Simulation summary

## La₈Se₁₁S in Pm
hybrid DFT (HSE06) results
calculated bandgap energy: 1.32 eV

## Pb2MgCdSn2Se6 in C2
hybrid DFT (HSE06) results
calculated bandgap energy: 0.67 eV

## NiZrGe in Pnma
hybrid DFT (HSE06) results
calculated bandgap energy: 0.00 eV

## Nb₂ScO₆ in P2₁/c
hybrid DFT (HSE06) results
calculated bandgap energy: 0.00 eV

## ScIn3S6 in R-3, +1% biaxial strain in the (10-10) plane, other dimensions held
hybrid DFT (HSE06) results
calculated bandgap energy: 2.00 eV

## MgYAuAg in F-43m, (110) surface, 4.9 Å film
HSE12+SOC results
calculated bandgap energy: 0.00 eV

## NbTaBa₂O₆ in Fm-3m
hybrid DFT (HSE06) results
calculated bandgap energy: 0.00 eV

## PtRh₂Ni₆ in C2/m
hybrid DFT (HSE06) results
calculated bandgap energy: 0.00 eV

## GaIn₅Rh₆ in Cmmm
DFT (r2SCAN) results
calculated bandgap energy: 0.00 eV

## Sc0.75Lu1.25O3 in Ia-3, random alloy
hybrid DFT (HSE06) results
calculated bandgap energy: 5.72 eV

## Sn₂Na₂KBr₇ in Imm2
r2SCAN+rVV10 results
calculated bandgap energy: 1.22 eV

## GeSb₄Se₄ in P-3m1
hybrid DFT (HSE06) results
remark: without spin-orbit coupling
calculated bandgap energy: 0.00 eV

## BaOsGeO6 in P312, +2.4% shear strain between [1-100] and [11-20]
hybrid DFT (HSE06) results
calculated bandgap energy: 1.49 eV

## Ge₃S₂Se₃Te in P3m1, lattice fixed to that of Hf₃S₂Se₃Te
DFT (LDA) results
calculated bandgap energy: 0.00 eV

## Zn₂HgMg₂O₅ in R3m, external pressure of 12 GPa
optB86b-vdW results
remark: doubtful: the gap is so narrow that the bands may be crossed or inverted
calculated bandgap energy: 0.07 eV

## C₆H₈Cl₃NO in P2₁/c
hybrid DFT (HSE06) results
calculated bandgap energy: 4.62 eV

## CsF₂, film, in (001) orientation,, thickness t ≈ 11 Å
hybrid DFT (HSE06) results
calculated bandgap energy: 0.00 eV

## AlCs₄SbCl₁₂ in P4/mmm
hybrid DFT (HSE06) results
calculated bandgap energy: 1.80 eV

## NbTa₁₅Zn₃₂O₇₂ in P3
DFT (r2SCAN) results
calculated bandgap energy: 3.52 eV

## Sn₂CuSb₃ in Cc
hybrid DFT (HSE06) results
calculated bandgap energy: 0.00 eV

## Sn5SSe3Te in R3m
SCAN0 results
remark: doubtful
calculated bandgap energy: 0.93 eV

## MgPuAsN in R-3m
DFT (r2SCAN) results
calculated bandgap energy: 0.00 eV

## C₁₄H₁₆CdN₂O₆S in C2/c
r2SCAN+rVV10 results
calculated bandgap energy: 2.83 eV

## OsCeNaH₆ in F-43m
hybrid DFT (HSE06) results
calculated bandgap energy: 3.27 eV